{"compound": "chalcopyrite silver gallium diselenide", "method": "B3PW91", "unit-cell volume (Z = 4) [Å³]": 404.4, "volume per atom [Å³]": 25.27}
{"compound": "YLuO3", "space_group": "R32", "method": "MACE-MPA-0+D3(BJ) (machine-learned potential)", "unit-cell volume (hexagonal axes) [Å³]": 419.5, "number of atoms in the cell": 30}
{"compound": "WRbOBr4", "space_group": "No. 12", "method": "r2SCAN", "unit-cell volume (14 atoms) [Å³]": 407.1, "volume per atom [Å³]": 29.08}
{"compound": "ordered In0.125Ga0.875P0.125As0.875", "space_group": "No. 8", "method": "MACE-MPA-0+D3(BJ) (machine-learned potential)", "unit-cell volume [Å³]": 745.7, "number of atoms in the cell": 32, "volume per atom [Å³]": 23.30}